DFT results

When Lu2B4O9 (space group Pc) is calculated with DFT-r2SCAN, the enthalpy of formation is -3.02 eV/atom.
When AuPtTi2 (space group P4/mmm) is calculated with DFT-r2SCAN, the spectral reflectance R(λ) at 450 nm is 48 %, the spectral reflectance R(λ) at 550 nm is 50 %, the spectral reflectance R(λ) at 633 nm is 56 % and the spectral reflectance R(λ) at 650 nm is 57 %.
When InCaSr2N (space group P4/mmm) is calculated with r2SCAN+rVV10, the In 5s orbital occupancy per atom is 1.6, the occupied In 5s band centre relative to EF is -4.99 eV, the In 5p orbital occupancy per atom is 3.1, the occupied In 5p band centre relative to EF is -0.75 eV, the N 2p orbital occupancy per atom is 4.9 and the occupied N 2p band centre relative to EF is -1.23 eV.
When C34H26 (space group P-1) is calculated with r2SCAN+rVV10, the average Bader volume of C is 11.2 Å^3 and the average Bader volume of H is 6.6 Å^3.
We ran r2SCAN+rVV10 on K3Sr2US6 (space group C2/m) and found that its second-order elastic constant C46 is 7.5 GPa.
When InMn2AgTe4 (space group I-42m) (+1.5% biaxial strain in the (001) plane, other dimensions held) is calculated with DFT (LDA), the magnetization M is 0.00 μB/atom.
We ran DFT-r2SCAN on GaCu3Se3 (space group Cm) and found that its incompressibility is 70 GPa.
We ran DFT-r2SCAN on Fe4LaB (space group P6/mmm) and found that its colour parameter L* is 79, its CIE a* is -1, its colour coordinate b* is 2 and its C* value in CIELAB color space is 2.
When CsLiFe2Cl6 (space group P1) is calculated with r2SCAN+U+rVV10, the mean Bader effective charge QB of Cs is 0.88 e, the mean Bader effective charge QB of Li is 0.90 e, the mean Bader effective charge QB of Fe is 1.31 e and the mean Bader effective charge QB of Cl is -0.73 e.
When AuZnRbSe2 (space group Cmme) is calculated with DFT-r2SCAN, the r2SCAN Eg w/o SOC is 1.94 eV.
When interstitial H in MgZnS2 (space group Pmc21) is calculated with r2SCAN with HSE06 band edges, the transition level (+1/−1) above Ev is 2.33 eV and the transition level (+1/−1) below Ec is 1.56 eV.
We ran r2SCAN+D3(BJ)-ATM on SnCeO4 (space group P4/mmm) (-4.5% biaxial strain in the (001) plane) and found that its mean atomic volume is 11.4 Å³/atom.
When Hf23Ti8MoO64 (space group Cm) is calculated with DFT-HSE06, the computed E_gap with SO coupling is 2.93 eV.
We ran r2SCAN+rVV10 on Y4As2TeSe (space group P2/m) and found that its 4d-projected local density of states at the Fermi level per eV per yttrium atom is 0.62, its 4s-projected local density of states at the Fermi level per eV per arsenic atom is 0.004, its 4p-projected local density of states at the Fermi level per eV per arsenic atom is 0.071, its 5s-projected local density of states at the Fermi level per eV per tellurium atom is 0.003, its 5p-projected local density of states at the Fermi level per eV per tellurium atom is 0.090 and its 4p-projected local density of states at the Fermi level per eV per selenium atom is 0.075.
When Pd3V (space group P4/mmm) is calculated with DFT-r2SCAN, the a is 2.721 Å, the length of lattice vector c is 7.772 Å, the ρ_calc is 10.68 g/cc, the mean NN distance is 2.664 Å and the average distance from Pd to its 12 nearest neighbors is 2.752 Å.
When Zn4RbAsP2 (space group P4/mmm) is calculated with DFT-r2SCAN, the magnitude of e²qQ/h at the Zn site is 16.7 MHz, the highest ν_NQR(Zn) is 4.73 MHz, the arsenic electric field gradient (Vzz) is 3.50 ×10²¹ V/m², the ηQ(As) is 0.00, the magnitude of e²qQ/h at the As site is 26.3 MHz and the highest ν_NQR(As) is 13.1 MHz.